DFT results

With r2SCAN+rVV10, we obtain for tetragonal Yb3Cu2O4Br2 in I4/mmm an E_above_hull of 251 meV/atom, a cohesive energy (E_coh) of 4.88 eV/atom, a total DOS at the Fermi energy of 1.25 per eV per atom, an unenhanced Sommerfeld coefficient γ of 32.3 mJ/(mol K²), a crystallographic density Dx of 8.44 g/cm^3 and an E_form (SOC) of -2.211 eV/atom. With r²SCAN, we obtain for cubic CrRuRhSi (chromium ruthenium rhodium silicide) in F-43m an E_above_hull of 65 meV/atom, a cohesive energy (E_coh) of 5.45 eV/atom, a total DOS at the Fermi energy of 0.89 per eV per atom, an unenhanced Sommerfeld coefficient γ of 8.36 mJ/(mol K²) and a crystallographic density Dx of 9.10 g/cm^3. With r²SCAN, we obtain for tetragonal ZrPt5As (zirconium platinum arsenide) in P4/mmm an E_above_hull of 29 meV/atom, a cohesive energy (E_coh) of 6.04 eV/atom, a total DOS at the Fermi energy of 0.36 per eV per atom, an unenhanced Sommerfeld coefficient γ of 5.95 mJ/(mol K²), a crystallographic density Dx of 16.28 g/cm^3 and an E_form (SOC) of -0.711 eV/atom. With r²SCAN, we obtain for monoclinic intermetallic Hf4Pt3Au in Pm an E_above_hull of 26 meV/atom, a cohesive energy (E_coh) of 6.78 eV/atom, a total DOS at the Fermi energy of 0.50 per eV per atom, an unenhanced Sommerfeld coefficient γ of 9.44 mJ/(mol K²), a crystallographic density Dx of 16.38 g/cm^3 and an E_form (SOC) of -1.053 eV/atom. With r²SCAN, we obtain for tetragonal La2Ir4ZnSi3 (lanthanum iridium zinc silicide) in P-4m2 an E_above_hull of 7 meV/atom, a cohesive energy (E_coh) of 6.18 eV/atom, a total DOS at the Fermi energy of 0.62 per eV per atom, an unenhanced Sommerfeld coefficient γ of 14.6 mJ/(mol K²), a crystallographic density Dx of 11.18 g/cm^3 and an E_form (SOC) of -0.989 eV/atom. Calculations on Y2MgPt4Ge3 in P-4m2 with r²SCAN yield an E_above_hull of 57 meV/atom, a cohesive energy (E_coh) of 5.40 eV/atom, a total DOS at the Fermi energy of 0.63 per eV per atom, an unenhanced Sommerfeld coefficient γ of 14.8 mJ/(mol K²), a crystallographic density Dx of 10.76 g/cm^3 and an E_form (SOC) of -0.957 eV/atom. With r²SCAN, we obtain for trigonal Fe2Si3 (iron silicide) in P-3m1 an E_above_hull of 107 meV/atom, a cohesive energy (E_coh) of 4.84 eV/atom, a total DOS at the Fermi energy of 0.62 per eV per atom, an unenhanced Sommerfeld coefficient γ of 7.25 mJ/(mol K²) and a crystallographic density Dx of 5.59 g/cm^3. With r²SCAN, we obtain for tetragonal intermetallic Ag2Ga2Bi in P4/mbm an E_above_hull of 187 meV/atom, a cohesive energy (E_coh) of 2.57 eV/atom, a total DOS at the Fermi energy of 0.36 per eV per atom, an unenhanced Sommerfeld coefficient γ of 4.25 mJ/(mol K²), a crystallographic density Dx of 9.10 g/cm^3 and an E_form (SOC) of 0.182 eV/atom. Calculations on SrSc2MgAu4 in R-3m with r²SCAN yield an E_above_hull of 70 meV/atom, a cohesive energy (E_coh) of 3.90 eV/atom, a total DOS at the Fermi energy of 0.60 per eV per atom, an unenhanced Sommerfeld coefficient γ of 11.36 mJ/(mol K²), a crystallographic density Dx of 9.39 g/cm^3 and an E_form (SOC) of -0.771 eV/atom. Calculations on rhombohedral intermetallic Ta6Al7 in R-3m with r²SCAN yield an E_above_hull of 27 meV/atom, a cohesive energy (E_coh) of 5.91 eV/atom, a total DOS at the Fermi energy of 0.65 per eV per atom, an unenhanced Sommerfeld coefficient γ of 19.8 mJ/(mol K²), a crystallographic density Dx of 10.14 g/cm^3 and an E_form (SOC) of -0.313 eV/atom. With r²SCAN, we obtain for tetragonal intermetallic NbMnRh14 in P4/mmm an E_above_hull of 34 meV/atom, a cohesive energy (E_coh) of 5.54 eV/atom, a total DOS at the Fermi energy of 1.22 per eV per atom, an unenhanced Sommerfeld coefficient γ of 45.9 mJ/(mol K²) and a crystallographic density Dx of 11.82 g/cm^3. Calculations on BaCaZn2Sn2 in P-3m1 with r²SCAN yield an E_above_hull of 5 meV/atom, a cohesive energy (E_coh) of 2.87 eV/atom, a total DOS at the Fermi energy of 0.10 per eV per atom, an unenhanced Sommerfeld coefficient γ of 1.38 mJ/(mol K²), a crystallographic density Dx of 5.41 g/cm^3 and an E_form (SOC) of -0.609 eV/atom.